At the r2SCAN+rVV10 with HSE06 band edges level, I-42d CdSiAs2(110) on I-42d CdGeAs2(110), fit 3 (remark: this method missed its lab check) shows a valence band offset ΔEv (positive if lower in CdGeAs₂) of -0.30 eV and a conduction band offset ΔEc (positive if lower in CdGeAs₂) of 0.70 eV.

According to r2SCAN+rVV10, Cu₂Hg₂SiSe₅ [Cc] has a density of 6.74 g/cm^3, an energy relative to the most stable decomposition products of 21 meV atom⁻¹, a cohesive energy (E_coh) of 3.11 eV/atom and a total density of states (TDOS) at EF of 0.00 per eV per atom.

According to DFT (r2SCAN), LaRhPdGa₂ [P4/nmm] (remark: metallic, and in good metals electrons carry most of the heat) has a ratio of bulk to shear moduli (K/G) of 3.34, a longitudinal speed of sound of 4.38 km/s, a transverse sound velocity of 2.02 km/s, an average sound speed v_avg of 2.28 km/s, a Debye temperature TD of 254 K and a glass limit of κ_lat of 0.65 W/mK.

At the DFT (r2SCAN) level, Li₂MoO₃(TeO₃) [P2₁/c] shows an average frequency weighted by the Li partial VDOS of 348 cm⁻¹, an average frequency weighted by the Mo partial VDOS of 279 cm⁻¹, an average frequency weighted by the Te partial VDOS of 181 cm⁻¹ and an average frequency weighted by the O partial VDOS of 438 cm⁻¹.